Calculations on AgSb in No. 225 with PBEsol yield a cell volume V of 182.7 Å³ and a number of formula units Z of 4.